c-indium oxide, defect pair of Sn substituting for In and a missing In atom | PBE0 (remark: the host may rearrange around Sn_In–v_In(+2); the host may rearrange around Sn_In–v_In(+1)) | (2+/+) defect level above the top of the valence band: 0.97 eV
cubic Sc2O3 (space group Ia-3), Zr on Sc's site next to Zr on Sc's site | r²SCAN | (2+/0) defect level above the top of the valence band: 3.93 eV | (0/-) defect level above the top of the valence band: 4.62 eV | (-/2-) defect level above the top of the valence band: 4.73 eV
wurtzite-stannite copper cadmium tin sulfide, In substituting for Cd | HSE | (+/0) defect level above the top of the valence band: 1.12 eV | (+/0) defect level below the bottom of the conduction band: 0.01 eV
La₄Si₂O₇Se₃ (space group I4₁/amd, tetragonal), F substituting for Se, position 4a, x/a = 0, y/b = 0.75, z/c = 0.12 | r2SCAN with HSE06 band edges | (+/0) defect level above the top of the valence band: 3.23 eV | (+/0) defect level below the bottom of the conduction band: 0.10 eV
3C-silicon carbide, defect pair of B substituting for Si and a missing C atom | HSE (remark: at or just beyond a band edge in HSE06) | (+/0) defect level above the top of the valence band: 2.27 eV | (+/0) defect level below the bottom of the conduction band: -0.05 eV
Sr₂GeO₄ (strontium orthogermanate) (space group Pna2₁, orthorhombic), native Ge interstitial | r2SCAN with HSE06 band edges (remark: further charges may be stable) | (4+/2+) defect level above the top of the valence band: 2.00 eV | (4+/2+) defect level below the bottom of the conduction band: 3.47 eV | (2+/0) defect level above the top of the valence band: 3.33 eV | (2+/0) defect level below the bottom of the conduction band: 2.14 eV
La4Zr3O12 (space group P1), Zr vacancy, site 1a at 0.84 0.7 0.46 | HSE | (4+/3+) defect level above the top of the valence band: 0.38 eV | (4+/3+) defect level below the bottom of the conduction band: 5.09 eV | (+/0) defect level above the top of the valence band: 1.45 eV | (+/0) defect level below the bottom of the conduction band: 4.03 eV | (0/-) defect level above the top of the valence band: 1.49 eV | (0/-) defect level below the bottom of the conduction band: 3.99 eV
ordered Mg₀.₂₅Zn₀.₇₅O (space group Cm, monoclinic), antisite Mg on the Zn sublattice, position 2a, x/a = 0.25, y/b = 0, z/c = 0.91 | DD-RSH-CAM | (2+/0) defect level above the top of the valence band: 0.22 eV | (2+/0) defect level below the bottom of the conduction band: 4.52 eV
Ag₂BeSiS₄ (space group I4̄, tetragonal), missing S atom | HSE (remark: further charges may be stable) | (2+/0) defect level above the top of the valence band: 0.80 eV | (2+/0) defect level below the bottom of the conduction band: 2.58 eV | (0/-) defect level above the top of the valence band: 2.87 eV | (0/-) defect level below the bottom of the conduction band: 0.51 eV | (-/2-) defect level above the top of the valence band: 3.05 eV | (-/2-) defect level below the bottom of the conduction band: 0.34 eV
Ag₂Al₂TeS₃ (space group C2, monoclinic), missing Al atom | r2SCAN with HSE06 band edges | (3+/2+) defect level above the top of the valence band: 0.17 eV | (3+/2+) defect level below the bottom of the conduction band: 2.43 eV | (2+/+) defect level above the top of the valence band: 0.31 eV | (2+/+) defect level below the bottom of the conduction band: 2.29 eV | (+/0) defect level above the top of the valence band: 0.77 eV | (+/0) defect level below the bottom of the conduction band: 1.83 eV
TaRuAs (space group F-43m), O on As's site | r2SCAN with HSE06 band edges | (2-/3-) defect level above the top of the valence band: 1.12 eV | (2-/3-) defect level below the bottom of the conduction band: 0.21 eV
H-LaBO3 (space group P21/m), O vacancy, site 2e at 0.83 0.25 0.88 | r2SCAN with HSE06 band edges | (2+/0) defect level above the top of the valence band: 3.63 eV | (2+/0) defect level below the bottom of the conduction band: 2.62 eV | (0/-) defect level above the top of the valence band: 5.19 eV | (0/-) defect level below the bottom of the conduction band: 1.06 eV | (-/2-) defect level above the top of the valence band: 5.52 eV | (-/2-) defect level below the bottom of the conduction band: 0.73 eV